KScSe3Zn (P21/m) by r²SCAN+rVV10 -> unit cell volume 309.8 Å³, number of atoms in the cell 12
ordered MgSn0.25Ge0.25Si0.5O3 (P1) by SevenNet-l3i5 (machine-learned potential) -> unit cell volume (20 atoms) 246.9 Å³
ordered Ti2Sn0.5Si0.5N (P-6m2) by DFT (PBEsol) -> unit cell volume (8 atoms) 104.3 Å³, volume per atom 13.03 Å³
Hg2MgSe2Te (Imm2) by r2SCAN meta-GGA -> unit cell volume (12 atoms) 366.6 Å³
PdGeS2Se (C2/m) by rVV10 -> unit cell volume (Z = 4) 462.3 Å³
ordered Rb0.5Li0.5I (Cmcm) by PET-MAD-S 1.6 (machine-learned potential) -> unit cell volume (16 atoms) 636.1 Å³
N4WZr2 (Cmmm) by r2SCAN meta-GGA -> unit cell volume (Z = 2) 177.5 Å³
B2IrRhY (I-4m2) by r2SCAN meta-GGA -> unit cell volume 138.7 Å³, number of atoms in the cell 10, volume per atom 13.87 Å³
Hf4Zr2C3N3 (Cm) by DFT (PBE) -> unit cell volume (24 atoms) 296.4 Å³
La3MgO (Pm-3m) by LAK -> unit cell volume (Z = 1) 141.8 Å³
MoS3SeTi (P3m1) by PBE+D3(BJ) -> unit cell volume 109.7 Å³, number of atoms in the cell 6
H6SiSr (R-3m) by SCAN -> unit cell volume (hexagonal axes) 230.1 Å³, number of atoms in the cell 24
C14H4I6N4 (P-1) by PET-MAD-S 1.6+D3(BJ) (machine-learned potential) -> unit cell volume (Z = 1) 519.9 Å³, volume per atom 18.57 Å³
P (I4/mmm) by DFT-LDA -> unit cell volume 29.41 Å³, number of atoms in the cell 2
BaSrTe2 (P4/mmm) by DFT (PBEsol) -> unit cell volume 156.8 Å³, number of atoms in the cell 4
MoN4Sc3 (P2/c) by r²SCAN+rVV10 -> unit cell volume (Z = 2) 173.3 Å³